Calculated properties

Formula; Symmetry; Case; Theory; Remark; Result
LiZrNiIn; F-43m; Cu_Ni, 1 in 8; DFT-r2SCAN; -; "a-axis length 6.329 Å; average distance from the dopant site to its 8 nearest neighbors 2.767 Å; volumetric strain based on volume per atom 0.732 %"
Zr3Pd7; C2/m; -; DFT-r2SCAN; -; "electron occupation of the 4d subshell per zirconium atom 2.8; occupied Zr 4d band centre relative to E_F -3.23 eV; electron occupation of the 4d subshell per palladium atom 9.2; occupied Pd 4d band centre relative to E_F -3.80 eV"
CuCrV4O12; C2; -; r2SCAN+U and HSE06; signs depend on the cell's orientation; "piezoelectric constant e34 0.19 C/m²; piezoelectric constant e36 -0.02 C/m²"
FeGa2(PO4)3; C2; at 300 K; r2SCAN+U; -; κ-weighted median phonon speed 2.6 km/s
Hf2TiS5Se; Cm; +1.5% uniaxial strain along [100]; PET-OMAD-S+D3(BJ) (machine-learned potential); -; atomic volume 19.7 Å3/atom
NbCo5; Cmmm; -; DFT-r2SCAN; -; "product of resistivity and electron mean free path along the least favourable axis 24.8 ×10⁻¹⁶ Ω m²; current spin polarisation P -4 %"
Zn4AsPI2; I-4; -; DFT-HSE06; -; "computed smallest valence-to-conduction band separation at the same k-point 2.59 eV; computed band gap with SOC 2.40 eV; computed E_g^dir (with SOC) 2.40 eV"
NaLiSeO4; I-4; -; HSE06+BSE; -; "E_B of the lowest-lying direct exciton 2.945 eV; lowest dipole-allowed exciton energy 5.000 eV; index of refraction n at a wavelength of 589 nm accounting for electron-hole attraction 1.593"
ScVGe; I4/mmm; -; r2SCAN + spin-orbit coupling; -; "μ_orb of V (spins ∥ c) -0.025 μB; V orbital moment for magnetization along the a axis -0.021 μB"
TiGe2(010)/ScAl3(111); -; -; r2SCAN+rVV10; -; "ideal work of separation 2.21 J/m2; shortest film–substrate distance 2.48 Å; ΔΦ (film relative to the substrate) 0.300 eV"
HfRu6Al5; Immm; -; DFT-r2SCAN; -; "Bader volume averaged over Hf sites 11.5 Å3; Bader volume averaged over Ru sites 21.3 Å3; Bader volume averaged over Al sites 5.5 Å3"
Cs2TlCl4; I4/mmm; -; r2SCAN+rVV10; -; "minimum thallium–chlorine bond distance d_min 2.69 Å; minimum cesium–chlorine bond distance d_min 3.38 Å"
RbCoO2; I-42d; -; r2SCAN+U; -; energy offset ΔE to the next same-spin valence band 0.68 eV
Mg8Ga3Sn2; Cmmm; -; DFT-r2SCAN; -; "avg. Bader charge (Mg) 1.49 e; avg. Bader charge (Ga) -2.12 e; avg. Bader charge (Sn) -2.79 e"
Ca2PdPtZn; Imm2; (011) surface, ending in Ca over Pd; DFT-r2SCAN; -; workfunction 3.11 eV
Sr3PbO4; Amm2; +4.5% biaxial strain in the (100) plane, other dimensions held; MGGAC; -; computed bandgap energy 2.51 eV